{"formula": "Li4Mn3Fe3Sb2O16", "sg": "P1", "xc": "r²SCAN+U shifted to the HSE06 gap", "RI at 589 nm (7° from the c axis)": 2.15, "principal refractive index at 589 nm (10° from b)": 2.20, "principal refractive index at 589 nm (21° from a)": 2.23}
{"formula": "Li2S2", "sg": "P42/mnm", "xc": "r²SCAN shifted to the HSE06 gap", "ordinary index no at 589 nm (E ⊥ c)": 2.00, "refractive index for 589 nm light polarised parallel to the c-axis": 1.84}
{"formula": "BaRhV₂O₈", "sg": "P-3, no. 147", "xc": "r²SCAN shifted to the HSE06 gap", "ordinary index no at 589 nm (E ⊥ c)": 2.22, "refractive index for 589 nm light polarised parallel to the c-axis": 2.52}
{"formula": "zircon-type ScPO4", "sg": "I41/amd", "xc": "r²SCAN shifted to the HSE06 gap", "ordinary index no at 589 nm (E ⊥ c)": 1.79, "refractive index for 589 nm light polarised parallel to the c-axis": 1.89}
{"formula": "K3LiNp2Te6", "sg": "C2/m", "xc": "r²SCAN+rVV10 shifted to the HSE06 gap", "RI at 589 nm (close to the ab-plane normal)": 2.67, "principal refractive index at 589 nm (28° from b)": 3.14, "principal refractive index at 589 nm (28° from a)": 3.24}
{"formula": "Na2BaCuF8", "sg": "P-1", "xc": "r²SCAN shifted to the HSE06 gap", "RI (λ = 589 nm, close to the ac-plane normal)": 1.55, "RI at 589 nm (close to the ab-plane normal)": 1.56, "principal refractive index at 589 nm (4° from a)": 1.72}
{"formula": "K3Gd(BO3)2", "sg": "Pnnm", "xc": "r²SCAN shifted to the HSE06 gap", "RI at 589 nm (along a)": 1.63, "nb(589 nm)": 1.67, "refractive index for 589 nm light polarised parallel to the c-axis": 1.67}
{"formula": "SrMg₃GeN₄", "sg": "I4₁/a, no. 88", "xc": "r²SCAN shifted to the HSE06 gap", "ordinary index no at 589 nm (E ⊥ c)": 2.26, "refractive index for 589 nm light polarised parallel to the c-axis": 2.21}